Simulation summary

Compound	Symmetry	Theory	Electron effective mass for density of states calculations [m₀]	Hole DOS mass [m₀]	Direction-averaged hole mass [m₀]	Minimum CB to CB+1 separation ΔE$_{min}$ around the CBM [eV]	Electron effective mass in the lightest direction [m₀]	Largest principal value of the conduction-band effective mass tensor [m₀]
GaTaO$_{3}$	C2/m	a calculation of effective masses (r2SCAN on HSE06's structure, without spin-orbit coupling)	1.23	7.95	2.50	0.22	0.71	1.93